Computed values

orthorhombic MgInIBrCl (Pmmm) was studied in HSE06, where its volume of the conventional unit cell equals 154.1 Å³ and its number of atoms in the cell equals 5.
cubic arsenic (Pm-3m) was studied in PBEsol, where its conventional cell volume (1 atom) equals 19.48 Å³ and its volume per atom equals 19.48 Å³.